DFT results

Q: What does r²SCAN give for LaPd$_{5}$Si$_{2}$ (lanthanum palladium silicide) (Immm)?
A: The heat of formation is -0.82 eV/atom.

Task: estimate the r2SCAN+rVV10 result for Cs4RbAt5 (Immm).
Answer: heat of formation -1.56 eV/atom